Simulation summary

r2SCAN run on BaNbO3 (P63/mmc, no. 194) finished: total spin moment = 0.00 μB/formula unit
r2SCAN run on GaGe2As (Pmm2, no. 25) finished: net moment = 0.00 μB/formula unit